At the HSE06 level, Ga4Al2O9 (space group P-3c1) shows a theoretical least direct gap of 5.73 eV, a density of 5.72 g/cm³ and an energy above competing phases of 27 meV/atom.